Calculated properties

O₅Tl₄W (space group I4); r2SCAN+rVV10; density 10.17 g/cm³; energy above competing phases -6 meV/atom; cohesive energy 4.67 eV/atom
RhRuY₄ (space group C2/c); r2SCAN; elastic constant (C46) 1.1 GPa
Sc8PtGa2 (space group C2/m); r2SCAN; plasma frequency 1.72 eV; rms Fermi velocity 1.72 ×10⁵ m/s; resistivity times mean free path 31.1 ×10⁻¹⁶ Ω m²; lowest plasma frequency 1.53 eV; highest plasma frequency 1.99 eV; resistivity times mean free path along best axis 23.8 ×10⁻¹⁶ Ω m²
C₁₄H₁₈Cu₂N₂O₁₄ (space group P-1); r2SCAN+rVV10; net moment 0.00 μB/atom
CaLa3GaSi3 (space group Pmm2); r2SCAN; elastic constant (C11) 122 GPa; elastic constant (C12) 40.0 GPa; elastic constant (C13) 27.5 GPa; elastic constant (C22) 110 GPa; elastic constant (C23) 41.7 GPa; elastic constant (C33) 109 GPa
AsInSeZn (space group R3m); HSE06; electronic permittivity 8.32; refractive index 2.88; birefringence 0.077; reflectance below the gap 0.235; electronic polarisability 17.3 Å³ per formula unit
Mn₃O₇Zn (space group R-3), neutral manganese self-interstitial, calculated in a cell of 44 atoms; PBEsol+DMFT (remark: not the ground state); largest lasting moment of a d shell in the paramagnet 4.752 μB; largest instantaneous moment of a d shell 4.778 μB
MgNScTi₂ (space group P4/mmm); r2SCAN; nearest neighbours (Ti–N) 2.10 Å; nearest neighbours (Sc–N) 2.22 Å; nearest neighbours (Sc–Mg) 2.98 Å
Ag₂Cl₆Ga (space group C2/c); r2SCAN+rVV10; states at the Fermi level 0.35 per eV per atom
AlGa₂N₅Sc₂ (space group R3m); PBEsol; mean electron mass 0.35 m_e
WS₂ monolayer/Ru (11-20) interface; r2SCAN+rVV10; unrelaxed work of separation 1.70 J/m²; spacing 2.15 Å; work function of the contact 4.45 eV; change of vacuum level on adding the sheet 0.226 eV
OSeZr (space group P2₁3), holes; r2SCAN+SOC; Seebeck coefficient at 900 K (doping 1e+18 per cm³) 676 μV/K; Seebeck coefficient at 900 K (doping 1e+19 per cm³) 478 μV/K; Seebeck coefficient at 900 K (doping 1e+20 per cm³) 284 μV/K; Seebeck coefficient at 900 K (doping 1e+21 per cm³) 122 μV/K
AlLa₂Pt₂ (space group C2/c); r2SCAN; energy of formation -1.13 eV/atom
Al₄Cr₃Fe (space group P4/mmm); PBEsol+SOC (remark: not the ground state); density of states within about 0.2 eV of the Fermi level 0.790 states/eV per atom; largest spin moment on one atom 2.431 μB; largest orbital moment on one atom, in size 0.029 μB
scandium monoselenide (ScSe) (space group P6₃/mmc); r2SCAN; states at the Fermi level 0.45 per eV per atom
Tl2Ge2O7 (space group Fd-3m); r2SCAN; mean electron mass 0.14 m_e
BN (space group F-43m), Si on B's site next to interstitial H; PBE0; binding energy (positive if they attract) (Si_B(+1) + H_i(+1) → Si_B–H_i(+2)) -0.68 eV; binding energy (positive if they attract) (Si_B(+1) + H_i(-1) → Si_B–H_i(0)) 2.26 eV
HgMgSe₄Zn₂ (space group P3m1); r2SCAN (remark: without LO-TO splitting); top optical phonon 312 cm-1
Al₂Ga₃P₃S₃ (space group Pmm2); HSE06; electronic permittivity 6.33; refractive index 2.52; birefringence 0.109; reflectance below the gap 0.186; electronic polarisability 35.6 Å³ per formula unit
HfO₆TaTl (space group P4₂nm); r2SCAN; volume 12.9 Å³/atom
double perovskite calcium orthotellurate; HSE06+D3; calculated band gap 5.80 eV
marcasite FeS2 (space group Pnnm), S vacancy; r2SCAN with HSE06 band edges; transition level above valence band (+1/0) 0.77 eV; transition level below conduction band (+1/0) 1.46 eV; transition level above valence band (0/-1) 1.23 eV; transition level below conduction band (0/-1) 1.00 eV; transition level above valence band (-1/-2) 1.52 eV; transition level below conduction band (-1/-2) 0.72 eV
Cl₆Cu₂Ni (space group C2/m), (10-2) face; r2SCAN+U; surface energy 0.10 J/m2
Pd4AgSe (space group P21/m); r2SCAN; energy of formation -0.12 eV/atom